DFT results

Compound, Space group, Method, Result
Ta5Ni4Si4, I4/m, GGA-PBE, unit cell volume 363.0 Å³; number of formula units Z 2
La4Te3I2, P-3m1, vdW-DF-cx, unit cell volume 320.1 Å³; number of formula units Z 1; volume per atom 35.57 Å³